| crystal | space group | theory | result |
|---|---|---|---|
| Sn2SeS | No. 31 | r²SCAN+rVV10 | volume of the conventional unit cell 207.2 Å³; number of formula units Z 2 |
| RuWNiCuAl4 | Fmm2 | DFT (PBEsol) | unit cell volume (Z = 8) 852.8 Å³; volume per atom 13.33 Å³ |
| TaNi4Al3 | No. 166 | r²SCAN+rVV10 | cell volume (hexagonal axes, 24 atoms) 296.9 Å³ |
| V8N5 | Cmmm | DFT (PBE) | unit-cell volume 261.2 Å³; number of formula units Z 2 |
| In2PAs | No. 31 | GFN1-xTB (tight binding) | unit cell volume 218.0 Å³; number of formula units Z 2 |
| Ca4GdMg4 | No. 139 | DFT (PBE) | cell volume 571.1 Å³; number of atoms in the cell 18 |
| TlGaSnSe4 | No. 3 | DFT (r2SCAN) | unit cell volume (7 atoms) 216.4 Å³ |
| RbY2TlSe4 | No. 187 | DFT (PBEsol) | unit-cell volume 229.3 Å³; number of formula units Z 1 |
| Gd2Ni8SiGe | No. 71 | DFT (PBEsol) | volume of the unit cell 322.3 Å³; number of atoms in the cell 24; volume per atom 13.43 Å³ |
| Cu4Ge2SeS5 | P1 | hybrid DFT (HSE06) | unit cell volume (12 atoms) 229.6 Å³ |
| Gd2CoMnO6 | No. 14 | PBE+U | volume of the conventional unit cell 231.4 Å³; number of formula units Z 2 |
| Si3GeSn2 | No. 8 | DFT (PBE) | unit cell volume (Z = 2) 306.0 Å³; volume per atom 25.50 Å³ |